Zn$_{3}$Ge$_{2}$As$_{4}$P$_{2}$H$_{4}$ (I$\bar{4}$2d, tetragonal) by r2SCANh, of the electrons alone, at long wavelengths -> refractive index n 2.869, refractive index anisotropy (Δn) 0.033
Li$_{5}$Al$_{3}$B$_{2}$Te$_{10}$ (I$\bar{4}$, tetragonal) by B3LYP, of the electrons alone, at long wavelengths -> refractive index n 2.418, refractive index anisotropy (Δn) 0.071
BaNd2CuO5 (P4/mbm) by PBE (remark: of the electrons alone, at long wavelengths) -> refractive index n 2.37, refractive index anisotropy (Δn) 0.135